Calculated properties

HfZr2C2 (P3m1) by GGA-PBEsol → unit cell volume (10 atoms) 152.1 Å³
Cu₃TbTe₃ (#58) by r²SCAN → unit cell volume 675.6 Å³, number of formula units Z 4
MgOsGe2 (Cmcm) by r²SCAN → unit cell volume (16 atoms) 255.4 Å³, volume per atom 15.96 Å³
titanium aluminide (#166) by revPBE → unit cell volume (hexagonal axes, Z = 3) 102.5 Å³
AlRu₂Si₂ (#139) by r²SCAN → unit cell volume 130.7 Å³, number of formula units Z 2
delta′-NbN (P63/mmc) by MACE-MPA-0 (machine-learned potential) → unit cell volume (Z = 2) 43.48 Å³, volume per atom 10.87 Å³
Pb₂SSe (#123) by PET-OMAD-S (machine-learned potential) → unit cell volume 108.4 Å³, number of formula units Z 1
MoBe₃N₃ (#63) by PET-OMat-S (machine-learned potential) → unit cell volume 285.1 Å³, number of formula units Z 4, volume per atom 10.18 Å³
CaZrCo4Si4 (C2/m) by GGA-PBEsol → unit cell volume 274.9 Å³, number of atoms in the cell 20
AgNa₂I₃ (#164) by MACE-MPA-0 (machine-learned potential) → unit cell volume (Z = 1) 196.6 Å³, volume per atom 32.77 Å³
Pd₈Ti₂Sc (#12) by r²SCAN → unit cell volume 338.4 Å³, number of formula units Z 2
germanium nitride (#166) by HSE06+D3 → unit cell volume (hexagonal axes) 224.3 Å³, number of formula units Z 3
Al₂Ga₂As₃Sb (#35) by MN15 → unit cell volume (16 atoms) 384.3 Å³
magnesium titanate (#63) by rigid-ion Morse (force field) → unit cell volume 201.5 Å³, number of atoms in the cell 20, volume per atom 10.07 Å³
Pt₂MnTiSi₂ (#31) by r²SCAN → unit cell volume 176.8 Å³, number of atoms in the cell 12
Sb2As2Se3 (R-3m) by r2SCAN+D4 → unit cell volume (hexagonal axes) 537.8 Å³, number of formula units Z 3